Calculations on Pt4PdNi7 in P-1 with BEEF-vdW yield a net moment of 6.56 μB/formula unit. With r²SCAN+rVV10, we obtain for monoclinic PS$_2$ in P2$_1$, no. 4 a magnetic moment per formula unit of 0.00 μB. Calculations on Cs3Sc2USe6 in C2/m with r²SCAN+rVV10 yield a magnetic moment of 0.00 μB per formula unit. Calculations on orthorhombic GdTiSbO$_6$ in Pna2$_1$, no. 33 with HSE06 (remark: the magnetic order is undecided) yield a M$_{tot}$ per f.u. of 0.00 μB. Calculations on CsAl2Hf4N3 in P-3 with r²SCAN+rVV10 yield a magnetic moment per formula unit of 0.00 μB. With r²SCAN+rVV10, we obtain for tetragonal zinc tetraphosphide (ZnP$_4$) in P4$_1$2$_1$2, no. 92 a magnetic moment of 0.00 μB/formula unit. Calculations on Ca2RhCu3 in Cm with r2SCAN yield a net magnetic moment of 0.00 μB/formula unit. With r²SCANh, we obtain for monoclinic Zn$_3$TeS$_2$ in Cc, no. 9 a magnetic moment of 0.00 μB/formula unit. With r2SCAN, we obtain for RaAg2F8 in I-4 a net moment per formula unit of 0.00 μB. With r2SCAN, we obtain for cubic K$_2$ZrTeO$_6$ in Fm$\bar{3}$m, no. 225 a magnetic moment of 0.00 μB/formula unit. With r2SCAN, we obtain for orthorhombic UBN in Cmcm, no. 63 a magnetic moment of 0.00 μB/formula unit. Calculations on BaCoF6 in R-3m with r2SCAN yield a net magnetic moment of 0.00 μB/formula unit.